First-principles data

Ga4P3N [P-43m]; r2SCAN+D4; mean atomic volume: 17.5 Å3/atom